Computed values

AlIn2Pd2 [P-3m1] was studied in r2SCAN, where its shortest Pd–Al distance equals 2.64 Å and its shortest Pd–In distance equals 2.76 Å.
Within r2SCAN, Ga2Ru2YLa [P-3m1] is found to have a shortest Ru–Ga distance of 2.48 Å, a shortest Y–Ga distance of 3.05 Å and a shortest La–Ru distance of 3.24 Å.